amorphous (SnO2)0.558(Ga2O3)0.212(ZnO)0.23 was studied in r2SCAN+rVV10 (remark: a learned potential made the glass), where its electronic dielectric constant equals 4.08 and its static dielectric constant equals 13.7.
Within MS-PBEl, Fe5RhPt2 [I4/mmm] (+2% biaxial strain in the (001) plane) is found to have a computed band gap of 0.0 eV.
The (132) facet of monoclinic Na2Mo2O7 (sodium dimolybdate) [C2/m] was studied in DFT-PBEsol, where its surface energy equals 0.3 J/m².
Sr2ScRh4As3 [P-4m2] was studied in DFT-r2SCAN, where its states at the Fermi level per eV per atom of its element (Sr 4d) equals 0.29, its states at the Fermi level per eV per atom of its element (Sc 3d) equals 0.41, its states at the Fermi level per eV per atom of its element (Rh 4d) equals 0.38, its states at the Fermi level per eV per atom of its element (As 4s) equals 0.028 and its states at the Fermi level per eV per atom of its element (As 4p) equals 0.29.
Within DFT-r2SCAN, orthorhombic BaMg2MnTe4 [Cmcm] is found to have a mean spins with what they induce (Mn) of 4.9 μB.
Within MN12-SX, rhombohedral C5As4 [R3c] is found to have a computed smallest direct gap of 2.793 eV.
The (110) facet of tetragonal Pt4NiAg [P4/mmm] (7.8 Å slab) was studied in EAM (force field), where its surface energy equals 2.1 J/m².
Ba2CaSn2 [C2/m] was studied in DFT-r2SCAN, where its electrons per atom (filled shells, Ba 5p) equals 6.0, its band centre from the Fermi level (filled shells, Ba 5p) equals -14.19 eV, its electrons per atom (filled shells, Sn 5s) equals 1.7, its band centre from the Fermi level (filled shells, Sn 5s) equals -6.72 eV, its electrons per atom (filled shells, Sn 5p) equals 4.0 and its band centre from the Fermi level (filled shells, Sn 5p) equals -1.31 eV.
Ca3Ag8Bi [R3m] was studied in DFT-r2SCAN, where its interband ε2 (0.5 eV) equals 97, its interband ε2 (0.75 eV) equals 84, its interband ε2 (1 eV) equals 47, its interband ε2 (1.25 eV) equals 31, its interband ε2 (1.5 eV) equals 23 and its interband ε2 (2 eV) equals 14.
Within DFT-HSE06, rhombohedral RaHfAs2 [R-3m] is found to have a computed band gap with spin-orbit coupling of 0.00 eV.
Within PBEsol+SOC, the (100) surface of BaYb2NiO5 [Immm] (3.7 Å film) (remark: 4f moments left out) is found to have a net moment of 0.2 μB per atom.
monoclinic ordered ZnGa0.5Al0.5 [C2/m] was studied in DFT-r2SCAN, where its volume equals 15 Å³ per atom.